CaF2 (Pnnm); B3PW91 (remark: doubtful: it includes the strain energy of another functional's geometry); energy relative to the fluorite structure 41.40 meV/atom